Computed values

Task: estimate the PET-MAD-S 1.6 (machine-learned potential) result for Mg2SiO4 (P-3m1).
Answer: unit cell volume 145.9 Å³ and number of atoms in the cell 14

Task: estimate the PBEsol result for cesium rubidium fluoride (Cs2RbF3) (I4/mmm, No. 139).
Answer: conventional cell volume 299.7 Å³ and number of atoms in the cell 12

Q: What does r2SCAN+rVV10 give for ordered InSb0.5P0.5 (P4mm, No. 99)?
A: The cell volume (4 atoms) is 102.7 Å³.

Task: estimate the r2SCAN+rVV10 result for PPbS4Tl (P2_1/m, No. 11).
Answer: volume of the conventional unit cell 349.3 Å³ and number of atoms in the cell 14

Task: estimate the r2SCAN+SOC result for Al2BGaSb4 (R3m, No. 160).
Answer: volume of the conventional unit cell (hexagonal axes, 24 atoms) 636.4 Å³ and volume per atom 26.52 Å³

Q: What does SevenNet-l3i5 (machine-learned potential) give for O8SiSn2Ti (P3m1, No. 156)?
A: The unit-cell volume is 298.8 Å³, the number of atoms in the cell is 12 and the volume per atom is 24.90 Å³.

Q: What does SCAN give for calcium nickel silicide (CaNi2Si) (P6_3/mmc, No. 194)?
A: The conventional cell volume (Z = 2) is 132.5 Å³.

Task: estimate the LDA result for C5Si3 (Cm, No. 8).
Answer: cell volume V (Z = 2) 178.3 Å³ and volume per atom 11.14 Å³

Task: estimate the r2SCAN result for the Ni-Au-Zn compound Ni2AuZn4 (I4/mmm, No. 139).
Answer: cell volume 200.2 Å³ and number of formula units Z 2

Q: What does r2SCAN+rVV10 give for Na2Ni(C3H2O3N3)4·6H2O (P-1, No. 2)?
A: The unit cell volume is 592.1 Å³ and the number of atoms in the cell is 65.

Q: What does r2SCAN+U give for lead zirconium titanium oxide (Pb3ZrTi2O9) (Pmm2, No. 25)?
A: The unit cell volume (15 atoms) is 204.3 Å³.

Task: estimate the LDA result for yttrium palladium silicide (YPd2Si2) (I4/mmm, No. 139).
Answer: unit cell volume 162.5 Å³ and number of formula units Z 2